Computed values

(C2H10N2)(C4H2O4) [P-1]
functional: r2SCAN+rVV10 shifted to the HSE06 gap
n∞: 1.65
electronic part of the relative permittivity (εel): 2.71
refractive index at a wavelength of 589 nm: 1.67
birefringence Δn at long wavelengths: 0.293
refractive-index anisotropy at 589 nm: 0.326
Abbe number: 37

Co2PaReO8 [Cmmm]
functional: r2SCAN+U shifted to the HSE06 gap
n∞: 2.56
electronic part of the relative permittivity (εel): 6.53
refractive index at a wavelength of 589 nm: 2.93
birefringence Δn at long wavelengths: 0.317
refractive-index anisotropy at 589 nm: 0.348
direct absorption onset at α = 1 μm⁻¹: 2.33 eV

Tl4Nd3DyS8 [R-3m]
functional: r2SCAN+rVV10 shifted to the HSE06 gap
n∞: 2.58
electronic part of the relative permittivity (εel): 6.68
refractive index at a wavelength of 589 nm: 2.77
birefringence Δn at long wavelengths: 0.041
refractive-index anisotropy at 589 nm: 0.053
direct absorption onset at α = 1 μm⁻¹: 2.98 eV

VMoTe4 [P-6m2]
functional: r2SCAN+rVV10 shifted to the HSE06 gap
n∞: 4.02
electronic part of the relative permittivity (εel): 16.2
refractive index at a wavelength of 589 nm: 4.38
birefringence Δn at long wavelengths: 0.858
refractive-index anisotropy at 589 nm: 1.171
direct absorption onset at α = 1 μm⁻¹: 0.88 eV

Ba7Ir(BO3)6 [R-3]
functional: r2SCAN shifted to the HSE06 gap
n∞: 1.82
electronic part of the relative permittivity (εel): 3.30
refractive index at a wavelength of 589 nm: 1.87
birefringence Δn at long wavelengths: 0.047
refractive-index anisotropy at 589 nm: 0.088
direct absorption onset at α = 1 μm⁻¹: 2.71 eV

Cs3ScNp2S6 [C2/m]
functional: r2SCAN+rVV10 shifted to the HSE06 gap
n∞: 2.41
electronic part of the relative permittivity (εel): 5.83
refractive index at a wavelength of 589 nm: 2.56
birefringence Δn at long wavelengths: 0.366
refractive-index anisotropy at 589 nm: 0.396
direct absorption onset at α = 1 μm⁻¹: 1.67 eV

NaAuNpTe3 [Cmcm]
functional: r2SCAN+rVV10 shifted to the HSE06 gap
n∞: 3.21
electronic part of the relative permittivity (εel): 10.3
refractive index at a wavelength of 589 nm: 3.34
birefringence Δn at long wavelengths: 0.312
refractive-index anisotropy at 589 nm: 0.535
direct absorption onset at α = 1 μm⁻¹: 1.35 eV

K3CeAc3O8 [R-3m]
functional: r2SCAN shifted to the HSE06 gap
n∞: 1.79
electronic part of the relative permittivity (εel): 3.20
refractive index at a wavelength of 589 nm: 1.82
birefringence Δn at long wavelengths: 0.115
refractive-index anisotropy at 589 nm: 0.127
Abbe number: 35

beta-osmium tetraphosphide [P-1]
functional: r2SCAN shifted to the HSE06 gap
n∞: 3.65
electronic part of the relative permittivity (εel): 13.4
refractive index at a wavelength of 589 nm: 4.14
birefringence Δn at long wavelengths: 0.124
refractive-index anisotropy at 589 nm: 0.215
direct absorption onset at α = 1 μm⁻¹: 2.30 eV

RbK2Sn2Br7 [Imm2]
functional: r2SCAN+rVV10 shifted to the HSE06 gap
n∞: 2.04
electronic part of the relative permittivity (εel): 4.16
refractive index at a wavelength of 589 nm: 2.30
birefringence Δn at long wavelengths: 0.257
refractive-index anisotropy at 589 nm: 0.642
direct absorption onset at α = 1 μm⁻¹: 2.31 eV

CaPt3O6 [Cmmm]
functional: r2SCAN shifted to the HSE06 gap
n∞: 3.02
electronic part of the relative permittivity (εel): 9.10
refractive index at a wavelength of 589 nm: 3.42
birefringence Δn at long wavelengths: 0.462
refractive-index anisotropy at 589 nm: 0.210
direct absorption onset at α = 1 μm⁻¹: 1.39 eV

indium(III) telluride [Cm]
functional: r2SCAN+rVV10 shifted to the HSE06 gap
n∞: 3.46
electronic part of the relative permittivity (εel): 12.0
refractive index at a wavelength of 589 nm: 3.96
birefringence Δn at long wavelengths: 0.740
refractive-index anisotropy at 589 nm: 0.808
direct absorption onset at α = 1 μm⁻¹: 1.32 eV

V6O5F19 [P1]
functional: r2SCAN+U+rVV10 shifted to the HSE06 gap
n∞: 1.84
electronic part of the relative permittivity (εel): 3.40
refractive index at a wavelength of 589 nm: 1.89
birefringence Δn at long wavelengths: 0.081
refractive-index anisotropy at 589 nm: 0.090
Abbe number: 27

RbK3Cd2Pb2 [Pm]
functional: r2SCAN shifted to the HSE06 gap + spin-orbit coupling
n∞: 3.72
electronic part of the relative permittivity (εel): 13.9
refractive index at a wavelength of 589 nm: 3.15
birefringence Δn at long wavelengths: 0.894
refractive-index anisotropy at 589 nm: 1.465
direct absorption onset at α = 1 μm⁻¹: 0.60 eV

Na4CuAgAs2 [C2/m]
functional: r2SCAN shifted to the HSE06 gap
n∞: 3.03
electronic part of the relative permittivity (εel): 9.19
refractive index at a wavelength of 589 nm: 3.04
birefringence Δn at long wavelengths: 0.781
refractive-index anisotropy at 589 nm: 1.195
direct absorption onset at α = 1 μm⁻¹: 1.60 eV

C20H28CuNa2O26 [C2/m]
functional: r2SCAN+rVV10 shifted to the HSE06 gap
n∞: 1.61
electronic part of the relative permittivity (εel): 2.61
refractive index at a wavelength of 589 nm: 1.64
birefringence Δn at long wavelengths: 0.281
refractive-index anisotropy at 589 nm: 0.299
Abbe number: 38

ZnMo8O10 [I41]
functional: r2SCAN+U shifted to the HSE06 gap
n∞: 3.30
electronic part of the relative permittivity (εel): 10.9
refractive index at a wavelength of 589 nm: 3.51
birefringence Δn at long wavelengths: 0.126
refractive-index anisotropy at 589 nm: 0.333
direct absorption onset at α = 1 μm⁻¹: 0.86 eV

Cs3Rb3ZnF8 [R-3m]
functional: r2SCAN shifted to the HSE06 gap
n∞: 1.45
electronic part of the relative permittivity (εel): 2.10
refractive index at a wavelength of 589 nm: 1.46
birefringence Δn at long wavelengths: 0.001
refractive-index anisotropy at 589 nm: 0.001
Abbe number: 84

Cs2CuI8 [P-1]
functional: r2SCAN+rVV10 shifted to the HSE06 gap
n∞: 2.75
electronic part of the relative permittivity (εel): 7.56
birefringence Δn at long wavelengths: 1.693
refractive-index anisotropy at 589 nm: 3.332
direct absorption onset at α = 1 μm⁻¹: 1.27 eV

K3Al2P3 [P21/m]
functional: r2SCAN+rVV10 shifted to the HSE06 gap
n∞: 2.44
electronic part of the relative permittivity (εel): 5.94
refractive index at a wavelength of 589 nm: 2.67
birefringence Δn at long wavelengths: 0.163
refractive-index anisotropy at 589 nm: 0.228
direct absorption onset at α = 1 μm⁻¹: 2.62 eV

ordered FrBr0.25Cl0.75 [Cmmm]
functional: r2SCAN+rVV10 shifted to the HSE06 gap
n∞: 1.63
electronic part of the relative permittivity (εel): 2.65
refractive index at a wavelength of 589 nm: 1.65
birefringence Δn at long wavelengths: 0.001
refractive-index anisotropy at 589 nm: 0.001
Abbe number: 43

NaAuThTe3 [Cmcm]
functional: r2SCAN+rVV10 shifted to the HSE06 gap
n∞: 3.03
electronic part of the relative permittivity (εel): 9.20
refractive index at a wavelength of 589 nm: 3.64
birefringence Δn at long wavelengths: 0.109
refractive-index anisotropy at 589 nm: 0.425
direct absorption onset at α = 1 μm⁻¹: 1.67 eV

CuMn2(PO4)3 [P-1]
functional: r2SCAN+U shifted to the HSE06 gap
n∞: 1.94
electronic part of the relative permittivity (εel): 3.76
refractive index at a wavelength of 589 nm: 2.04
birefringence Δn at long wavelengths: 0.104
refractive-index anisotropy at 589 nm: 0.132
direct absorption onset at α = 1 μm⁻¹: 2.41 eV

Sr3AlN3 [P21/c]
functional: r2SCAN shifted to the HSE06 gap
n∞: 2.31
electronic part of the relative permittivity (εel): 5.32
refractive index at a wavelength of 589 nm: 2.44
birefringence Δn at long wavelengths: 0.045
refractive-index anisotropy at 589 nm: 0.072
Abbe number: 12

Li2MnHfO4 [I-4m2]
functional: r2SCAN+U shifted to the HSE06 gap
n∞: 1.94
electronic part of the relative permittivity (εel): 3.75
refractive index at a wavelength of 589 nm: 1.97
birefringence Δn at long wavelengths: 0.033
refractive-index anisotropy at 589 nm: 0.034
Abbe number: 37

Ac2H4Se [R-3m]
functional: r2SCAN shifted to the HSE06 gap
n∞: 2.35
electronic part of the relative permittivity (εel): 5.52
refractive index at a wavelength of 589 nm: 2.46
birefringence Δn at long wavelengths: 0.022
refractive-index anisotropy at 589 nm: 0.023
Abbe number: 16

In7Br9 [Pa-3]
functional: r2SCAN+rVV10 shifted to the HSE06 gap
n∞: 2.41
electronic part of the relative permittivity (εel): 5.83
refractive index at a wavelength of 589 nm: 2.66
direct absorption onset at α = 1 μm⁻¹: 2.43 eV
calculated absorption onset energy minus bandgap: 0.40 eV
direct absorption onset at α = 10 μm⁻¹: 2.75 eV

KUGeO5 [C2/c]
functional: r2SCAN+U shifted to the HSE06 gap
n∞: 1.83
electronic part of the relative permittivity (εel): 3.35
refractive index at a wavelength of 589 nm: 1.86
birefringence Δn at long wavelengths: 0.068
refractive-index anisotropy at 589 nm: 0.073
Abbe number: 35

CsBiO2 [C2/c]
functional: r2SCAN shifted to the HSE06 gap
n∞: 1.94
electronic part of the relative permittivity (εel): 3.78
refractive index at a wavelength of 589 nm: 2.01
birefringence Δn at long wavelengths: 0.154
refractive-index anisotropy at 589 nm: 0.180
Abbe number: 20

BaSn2F10 [C2/c]
functional: r2SCAN shifted to the HSE06 gap
n∞: 1.50
electronic part of the relative permittivity (εel): 2.25
refractive index at a wavelength of 589 nm: 1.51
birefringence Δn at long wavelengths: 0.019
refractive-index anisotropy at 589 nm: 0.020
Abbe number: 82

Ga7Te10 [R32]
functional: r2SCAN+rVV10 shifted to the HSE06 gap
n∞: 3.00
electronic part of the relative permittivity (εel): 8.98
refractive index at a wavelength of 589 nm: 3.50
birefringence Δn at long wavelengths: 0.030
refractive-index anisotropy at 589 nm: 0.178
direct absorption onset at α = 1 μm⁻¹: 1.65 eV

Tb2OS2 [P21/c]
functional: r2SCAN shifted to the HSE06 gap
n∞: 2.37
electronic part of the relative permittivity (εel): 5.63
refractive index at a wavelength of 589 nm: 2.47
birefringence Δn at long wavelengths: 0.069
refractive-index anisotropy at 589 nm: 0.080
Abbe number: 18